compound  symmetry  theory  result
Sc6Al2CN  Fm-3m  MS1  cell volume V (40 atoms) 719.2 Å³; volume per atom 17.98 Å³
WScBaRbO<sub>6</sub>  No. 216  DFT (r2SCAN)  cell volume V 541.2 Å³; number of formula units Z 4
Al<sub>2</sub>Ga<sub>2</sub>N<sub>3</sub>P  No. 156  DFT (PBEsol)  cell volume V 102.6 Å³; number of formula units Z 1
CdPb<sub>2</sub>Te<sub>3</sub>  No. 71  hybrid DFT (HSE06)  cell volume V 389.0 Å³; number of atoms in the cell 12
antifluorite Mg<sub>2</sub>C  -  hybrid DFT (HSE06)  cell volume V 158.5 Å³; number of atoms in the cell 12
L12 Cu<sub>3</sub>Au  No. 221  DFT-LDA  cell volume V (Z = 1) 49.60 Å³
Ir<sub>3</sub>Ti  No. 194  PET-MAD-S 1.6 (machine-learned potential)  cell volume V (8 atoms) 114.5 Å³
TaGe<sub>2</sub>Sb  No. 156  DFT-LDA  cell volume V (12 atoms) 282.0 Å³; volume per atom 23.50 Å³
MgCd<sub>3</sub>S<sub>2</sub>Se<sub>2</sub>  No. 156  PET-OMat-S (machine-learned potential)  cell volume V 218.1 Å³; number of formula units Z 1
N<sub>2</sub>H<sub>8</sub>HfBr<sub>6</sub>  No. 225  rev-vdW-DF2  cell volume V 1189 Å³; number of formula units Z 4
KSmS<sub>2</sub>O<sub>8</sub>  No. 2  DFT (r2SCAN)  cell volume V (Z = 2) 326.4 Å³
Ga<sub>2</sub>S<sub>2</sub>Se  No. 109  LC-ωPBE  cell volume V (20 atoms) 484.8 Å³